LiInSeS in I2_12_12_1
functional: r2SCAN
cell volume (16 atoms): 391.9 Å³